## La2ZrSn2 (Immm)
DFT-PBEsol results
elastic Debye temperature θD: 236.0 K

## FeAsO2Cl (P21/m)
DFT-HSE06 results
calculated smallest valence-to-conduction band separation at the same k-point: 3.63 eV

## ordered Sn1.5Si1.5N4 (R-3m)
HISS+SOC results
softest optical mode frequency at q = 0 (negative if unstable): 180.9 cm^-1

## BaGdNiFeO5 (P4mm)
r2SCAN+U shifted to the HSE06 gap results
long-wavelength refractive index: 2.15
clamped-ion dielectric permittivity ε(∞): 4.64
n(589 nm): 2.24
optical birefringence (λ → ∞): 0.007
birefringence at 589 nm: 0.008
direct-transition absorption onset at α = 1 × 10⁴ cm⁻¹: 2.79 eV

## V1.25Mn0.75O5 (Pmmn), random alloy
r2SCAN+rVV10 results
energy of mixing: 8.9 meV atom⁻¹
ΔH_mix/[x(1 − x)]: 0.133 eV per shared site
calculated density: 3.57 g/cm³

## cubic CeO2, hole carriers
HSE06 with spin–orbit coupling results
thermopower S with 1e+18 carriers/cm³ at 900 K: 894 μV/K
thermopower S with 1e+19 carriers/cm³ at 900 K: 696 μV/K
thermopower S with 1e+20 carriers/cm³ at 900 K: 498 μV/K
thermopower S with 1e+21 carriers/cm³ at 900 K: 301 μV/K

## AgAlSe2 (P42/m), for T = 300 K
r2SCAN+rVV10 results
lattice contribution to the thermal conductivity along a within one grain of size 100 nm: 0.87 W/(m·K)
intragrain lattice thermal conductivity along b for a grain size of 100 nm: 0.87 W/(m·K)
κL along c in a single 100 nm grain: 3.3 W/(m·K)

## ferroelectric orthorhombic HfO2, H interstitial
PBE0 results
transition level (+/−) above Ev: 4.45 eV

## V7W (I4/mmm)
PET-OMat-S (machine-learned potential) results
VRH shear modulus G: 23.48 GPa
VRH Young's modulus: 67.49 GPa
elastic stiffness c11: 209.8 GPa
elastic stiffness c12: 183.1 GPa
elastic stiffness c13: 144.3 GPa
elastic stiffness c33: 252.1 GPa

## Na2CdGeSe4 (I-4)
vdW-DF3-opt1 results
enthalpy of formation: -0.70 eV atom⁻¹

## AgCuBi (C2/m)
DFT-HSE06 results
remark: without LO-TO splitting
highest-frequency Γ mode without LO–TO splitting: 168 cm^-1

## β-Al0.75In0.5Ga0.75O3–β-Al0.25Ga1.75O3 heterointerface, coherently strained to (010)-oriented β-Ga2O3
a dielectric-dependent hybrid with spin–orbit coupling results
remark: this method failed a lab check: barrier for holes
valence band step from the second layer to the first layer: 0.016 eV

## C8H20BiCuI5N (P-1)
r2SCAN+rVV10 results
m* of holes at 4° from the a-axis: 4.0 m0
hole eff. mass (5° from ab-plane normal): 12 m0

## Ag2AlGeSe4 (I-4)
r2SCAN+rVV10 results
Se 4p PDOS per atom integrated over occupied states: 4.6
DOS-weighted average of E − EF over occupied Se 4p states: -3.86 eV

## MgPt3O6 (Cmmm)
DFT-HSE06 results
calculated energy band gap: 1.35 eV

## gray Se, electrons in the conduction band
r2SCAN with spin–orbit coupling results
remark: The undoped crystal's own electrons and holes change the coefficient by 10 μV/K or more up to 10¹⁸ per cm³ at 900 K, and the second set's often at heavier doping and lower temperature too. Those values hang on the gap, and on giving electrons and holes the same relaxation time. r2SCAN usually makes a gap too narrow. HSE06 gives these bands a gap of 1.54 eV
maximum PF/τ at room temperature: 9.5 ×10¹⁰ W/(m K² s)
maximum PF/τ at 600 K: 35 ×10¹⁰ W/(m K² s)
maximum PF/τ at 900 K: 64 ×10¹⁰ W/(m K² s)

## scheelite ZrGeO4, under +4.5% shear between [100] and [001]
DFT-HSE06 results
average nearest-neighbour interatomic distance: 1.827 Å
shortest O–X distance (X in the first shell): 1.766 Å
maximum distance from O to its first-shell neighbors: 1.769 Å

## C17H16O4S2 (C2/c)
r2SCAN+rVV10 results
EFG Vzz (S): 2.02 ×10²¹ V/m²
ηQ(S): 0.82
magnitude of e²qQ/h at the S site: 3.40 MHz
S NQR frequency ν_NQR (highest line): 1.88 MHz

## Hf6CuSb2 (P-62m)
DFT-r2SCAN results
elastic stiffness constant C11: 230 GPa
elastic stiffness constant C12: 84.4 GPa
elastic stiffness constant C13: 94.7 GPa
elastic stiffness constant C33: 168 GPa
elastic stiffness constant C44: 86.7 GPa

## NpTaO4 (P2/c)
DFT-r2SCAN results
V/N: 13.3 Å³/atom

## Zr4FeRh3 (P4/mmm)
DFT-r2SCAN results
magnetic moment per atom: 0.00 μB per atom

## Sr3Mg2Sn9 (Immm)
DFT-r2SCAN results
interband contribution to ε2 at 3 eV: 15
interband contribution to ε2 at 5 eV: 4.3

## 85.2In2O3–14.8ZnO glass (mol%)
r2SCAN+rVV10 results
remark: a learned potential made the glass
minimum thermal conductivity at room temperature (Cahill-Pohl model): 0.86 W/(m·K)
high-temperature k_min from the Cahill model: 0.95 W/(m·K)
longitudinal speed of sound: 4.85 km/s
vT: 2.39 km/s

## Sr2OTe (P4/nmm), at the lattice parameters of Ba2OTe
PBEsol+D3 results
calculated Eg (direct): 1.592 eV